Calculated properties

DFT (LDA) run on AuCuY₂ in Fm3̄m finished: volume of the unit cell = 330.3 Å³, number of atoms in the cell = 16, volume per atom = 20.65 Å³
DFT (r2SCAN) run on Ni₄SiSn₇Sr₄ in Cm finished: volume of the unit cell = 754.9 Å³, number of formula units Z = 2